Simulation summary

We ran SCAN on K4Nb2S11 (space group #29) and found that its unit cell volume is 1771 Å³ and its number of formula units Z is 4.

When YMnC2 (space group #194) is calculated with r²SCAN, the cell volume (Z = 2) is 98.96 Å³.

When YRuSi (space group P4/nmm) is calculated with GGA-PBEsol, the unit-cell volume is 112.4 Å³ and the number of formula units Z is 2.

We ran EAM (force field) on AgTi4 (space group #139) and found that its unit cell volume is 179.2 Å³ and its number of formula units Z is 2.